crystal, symmetry, system, functional, remark, result
LuAuAl, P-62m, -, r2SCAN, -, mean Bader charge on lutetium atoms 1.69 e; mean Bader charge on gold atoms -2.85 e; mean Bader charge on aluminum atoms 1.17 e
Eu4Cd2TlPb, P4/mmm, -, r2SCAN, -, formation energy -0.54 eV/atom
In2O(AsO4), P-1, -, r2SCAN, -, elastic constant C45 5.3 GPa; elastic constant C46 -5.9 GPa; elastic constant C56 9.0 GPa
La2Pd4GaSb3, P-4m2, -, r2SCAN, -, Sb 5p PDOS at EF (states/eV/Sb atom) 0.36
K3Ag2Zr4F23, P2_1/c, -, HSE06, -, computed band gap 3.15 eV
Mg2Zn3S2Te3, Imm2, -, PBEsol, doubtful, "mean clamped-ion dielectric constant 6.906; n_avg (long-wavelength limit, mean over directions) 2.628"
CrAm6Si2S14, P3, -, r2SCAN, -, occupation n_3p per S atom 4.5; centre of gravity of the occupied S 3p states with respect to the Fermi energy -2.99 eV
Fe5Co, P2/m, -, r²SCAN + SOC, -, spin part of the magnetisation 2.53 T
ZnInPS, R3m, missing P atom (v_P), r²SCAN with HSE06 band edges, further charges may be stable, number of unpaired electrons (q = +1) 0.00; number of unpaired electrons (q = 0) 1; number of unpaired electrons (q = -1) 0.00
C3H7FeN2O2S, P-1, -, r²SCAN+rVV10, -, elastic constant C24 0.9 GPa; elastic constant C25 -2.6 GPa; elastic constant C26 -2.5 GPa; elastic constant C34 1.6 GPa; elastic constant C35 -0.2 GPa; elastic constant C36 -0.2 GPa
LaInMo2O8, P-3m1, -, r²SCAN+U, -, me* in the ab plane 1.2 m_e; effective electron mass in the c direction 10 m_e
GaNpSn2Br8, P2/m, -, r²SCAN+U, -, occupation n_5s per Sn atom 2.0; centroid of the occupied Sn 5s PDOS (E_VBM = 0) -5.61 eV; occupation n_5p per Sn atom 1.4; occupation n_4p per Br atom 5.3; centroid of the occupied Br 4p PDOS (E_VBM = 0) -2.76 eV
MgRhPuO6, P-31c, -, r²SCAN shifted to the HSE06 gap, -, "n⊥c (λ = 589 nm) 3.85; n (E ∥ c, λ = 589 nm) 2.89"
CsGdMgTe3, Cmcm, -, r²SCAN+rVV10 shifted to the HSE06 gap, -, "refractive index along the a axis at 589 nm 2.71; b-axis refractive index at 589 nm 2.49; n (E ∥ c, λ = 589 nm) 2.65"
Dy(SeO3)Cl, Pnma, calculated at 300 K, r2SCAN, -, phonon frequency below which 50% of the heat is carried for a grain size of 100 nm 47 cm⁻¹; phonon frequency below which 90% of the heat is carried for a grain size of 100 nm 172 cm⁻¹
SnGe4Si7, Cm, -, GFN1-xTB (tight binding), -, K0 76 GPa
LuInO3, Pnma, "(001) surface, 10.8 Å film", HISS+SOC, doubtful: it includes the strain energy of another functional's geometry, surface energy per unit area 1.58 J/m^2
HfTi3W2Al2, Pn-3m, -, r2SCAN, -, formation energy -0.22 eV/atom
CaZn3F8, Cm, "neutral missing F atom (v_F) (site 2 of 8), 36-atom simulation cell", LDA, doubtful, total magnetization of the cell 0.000 Bohr magnetons; largest atomic spin magnetic moment 0.000 Bohr magnetons
La6SbAs3Te2, C2/m, -, r²SCAN+rVV10, -, rigidity modulus 37.6 GPa; modulus of elasticity 94.8 GPa; Poisson's ratio 0.26; mass per unit volume 6.28 g/cc; bulk modulus of elasticity 66.0 GPa; universal anisotropy factor AU 1.5
BaCu2Al2, I4/mmm, -, r2SCAN, -, bulk resistivity times mean free path along the axis where the product is largest 22.6 ×10⁻¹⁶ Ω m²
BaSrLaBiO6, Pc, -, r2SCAN, -, one-dimensional rms displacement of Ba atoms at 298 K 0.094 angstrom; one-dimensional rms displacement of Sr atoms at 298 K 0.081 angstrom; one-dimensional rms displacement of La atoms at 298 K 0.086 angstrom; one-dimensional rms displacement of Bi atoms at 298 K 0.064 angstrom; one-dimensional rms displacement of O atoms at 298 K 0.107 angstrom
PdAu2Zn2, R-3m, at 4.5 GPa, SevenNet-0 (machine-learned potential), -, lowest ω_opt(Γ) (< 0 if imaginary) 68.84 cm⁻¹
Pt2CuB, Imma, -, MS-PBEl, -, DOS within ~0.4 eV of EF 0.355 states/eV per atom